Simulation summary

DFT-r2SCAN run on trigonal Mo2TeS3 (P3m1) finished: Frohlich mass (hole) = 1.2 m₀, m_e* (Fröhlich model) = 0.85 m₀
DFT-r2SCAN run on GaAl4P5 (Imm2) finished: Frohlich mass (hole) = 0.75 m₀, m_e* (Fröhlich model) = 0.37 m₀